Calculated properties

Task: estimate the PBEsol result for Al5Si (aluminum silicide) (Cmmm, orthorhombic).
Answer: unit cell volume 189.2 Å³ and number of atoms in the cell 12

Q: What does r2SCAN give for Rb3Ti8N12 (rubidium titanium nitride) (P-3m1, trigonal)?
A: The unit cell volume (23 atoms) is 299.0 Å³.

Q: What does r²SCAN+SOC give for the Sc-Zn-Ga-Al compound ScZnGaAl (Pmmm, orthorhombic)?
A: The unit cell volume (4 atoms) is 66.24 Å³.

Q: What does r2SCAN give for SrY2Te4 (strontium yttrium telluride) (P2/m, monoclinic)?
A: The unit cell volume is 260.1 Å³ and the number of atoms in the cell is 7.